DFT (r2SCAN) run on La2C2S (space group C2/c, #15) finished: d_NN(C–C) = 1.31 Å, nearest-neighbour La–C distance = 2.50 Å, nearest-neighbour La–S distance = 3.02 Å